Simulation summary

| compound | space group | case | method | result |
|---|---|---|---|---|
| tetragonal Ag₅Au₄Ge | P4/mmm, tetragonal | - | r2SCAN | nearest-neighbour spacing d(Ag–Ag) 2.89 angstrom; nearest-neighbour spacing d(Au–Au) 2.89 angstrom; nearest-neighbour spacing d(Ge–Ge) 2.89 angstrom |
| (011)-oriented orthorhombic AlVBO₄ surface | Imma, orthorhombic | - | r2SCAN | surface ionization potential 3.19 eV |
| tetragonal HfNiPtZn | I4̄m2, tetragonal | - | r2SCAN | average QTAIM charge of Hf 1.72 e; average QTAIM charge of Ni -0.37 e; average QTAIM charge of Pt -1.48 e; average QTAIM charge of Zn 0.13 e |
| hexagonal Sc₃NiIr₂Al₃ | P6̄2m, hexagonal | - | r2SCAN | 3p orbital population per Al atom (occupied states) 2.4; aluminum 3p band centre (filled states only, Fermi level at zero) -3.32 eV |
| Ba2BiVN4 | P4mm | at 8 GPa | rSCAN | average DOS within approximately ±0.2 eV of the Fermi level 0.173 states/eV per atom |
| orthorhombic PbLi₄P₂ | Cmmm, orthorhombic | - | LDA | average DOS within approximately ±0.2 eV of the Fermi level 0.363 states/eV per atom |
| Y6C2OS3 | C2/m | - | r2SCAN | wavelength of the reflectance dip 710 nm; reflectivity at the bottom of the spectral dip 10 % |
| Mg4Rh5Zn | P4/mmm | (110) surface, 8.7 Å film | r2SCAN | workfunction 4.38 eV |